Simulation summary

We ran DFT-r2SCAN on GaRuO4 [Cmmm] and found that its B0 is 198 GPa.